DFT results

r²SCAN run on Ba2Zn7Ga (P-4m2) finished: plasma frequency = 4.29 eV, rms Fermi velocity = 4.82 ×10⁵ m/s, resistivity times mean free path = 14.8 ×10⁻¹⁶ Ω m², lowest plasma frequency = 3.12 eV, highest plasma frequency = 4.77 eV, resistivity times mean free path along best axis = 11.9 ×10⁻¹⁶ Ω m²
r2SCAN+SOC run on NZP-type BaZr4(PO4)6, electron transport (remark: The electrons are so heavy that they may hop rather than move in bands, which the calculation assumes) finished: highest power factor over relaxation time (300 K) = 3.6 ×10¹⁰ W/(m K² s)
r2SCAN+rVV10 run on LaZnAsSe (R-3m, no. 166) finished: rms displacement along one axis at 0 K (La) = 0.039 Å, rms displacement along one axis at 0 K (Zn) = 0.050 Å, rms displacement along one axis at 0 K (As) = 0.042 Å, rms displacement along one axis at 0 K (Se) = 0.046 Å
r²SCAN run on MgAlCrS4 (Imma, no. 74), evaluated at temperature T = 600 K finished: median free path (heat carriers) = 41 nm, median speed (heat carriers) = 3.7 km/s, median lifetime (heat carriers) = 10 ps
r2SCAN+rVV10 run on K3Pb2CeSe6 (C2/m, no. 12) finished: colour CIELAB (L*) = 49, colour CIELAB (a*) = 9, colour CIELAB (b*) = -9, colour CIELAB (C*) = 12
r²SCAN run on La2Cu2Zn3 (C2/m, no. 12) finished: volume = 19.8 Å³ per atom
r2SCAN+rVV10 run on Ba8Rh3S (R-3m, no. 166) finished: plasma frequency = 1.69 eV, rms Fermi velocity = 3.05 ×10⁵ m/s, resistivity times mean free path = 55.0 ×10⁻¹⁶ Ω m², lowest plasma frequency = 1.52 eV, highest plasma frequency = 1.78 eV, resistivity times mean free path along best axis = 52.9 ×10⁻¹⁶ Ω m²
r2SCAN+rVV10 run on RbNpS3 (Pm-3m, no. 221) finished: cohesive energy = 4.49 eV/atom, density = 5.03 g/cm³, formation energy with spin-orbit coupling = -1.514 eV/atom
r2SCAN+rVV10 run on AgI2Br (P2_1/c, no. 14) finished: calculated least direct gap = 1.13 eV, calculated band gap with spin-orbit coupling = 0.98 eV
r2SCAN+D3(BJ)-ATM run on 2H-YCuO2, -1.6% [0001] uniaxial strain finished: lowest optical phonon at the zone centre (negative if imaginary) = 30.08 cm⁻¹, mean electronic relative permittivity = 4.678, long-wavelength refractive index (mean over directions) = 2.163, birefringence (extraordinary less ordinary index) = -0.171
r²SCAN run on ScCoSi3 (Cmmm) finished: mean Bader charge (Sc) = 1.60 e, mean Bader charge (Co) = -1.33 e, mean Bader charge (Si) = -0.09 e
r²SCAN run on SrRu2B2 (I4/mmm) finished: volume = 16.8 Å³ per atom
r²SCAN run on ZrFe3Ge2(10-14) surface (P6_3/mmc, no. 194) finished: work function = 4.33 eV
r²SCAN run on SrRu2Al9 (P6/mmm) finished: mean Bader basin volume (Sr) = 21.4 Å³, mean Bader basin volume (Ru) = 40.0 Å³, mean Bader basin volume (Al) = 13.9 Å³
r2SCAN+D3(BJ) run on Ti2CN (P-1, no. 2), Si_C (site 1 of 2), 1 in every 6 substituted finished: density of states within about 0.4 eV of the Fermi level = 0.325 states/eV per atom
r²SCAN run on ScCr(BO3)2 (R-3, no. 148) finished: shear modulus = 101 GPa, Young's modulus = 257 GPa
rVV10 run on TiSe2Cl2 (P-1), on the lattice of ZrSe2Cl2 (remark: without LO-TO splitting) finished: highest zone-center phonon = 318 cm⁻¹
optB86b-vdW run on Pt2Bi3Sb (P2_1, no. 4) finished: magnetic moment = 0.00 μB per atom
r²SCAN run on Cu3Si (I4/mmm), (001) surface, ending in 2 Cu over CuSi finished: work function = 4.58 eV
HSE06 run on Ti3GaC (Pm-3m, no. 221) finished: density of states within about 0.2 eV of the Fermi level = 0.399 states/eV per atom
PBE run on ICl (P21/c) (remark: it relaxed far from the starting structure) finished: calculated least direct gap = 2.08 eV
r²SCAN run on α-pentatantalum trisilicide (I4/mcm, no. 140), single Si ↔ Ta site swap, charge: 0 finished: energy to exchange two nearby atoms = 3.65 eV
r²SCAN run on Ti4Co7Ge6 (Im-3m, no. 229) finished: magnetic moment = 0.06 μB per atom
r²SCAN run on ZnWMoN4(11-20) surface (R3m, no. 160) finished: surface energy = 3.30 J/m²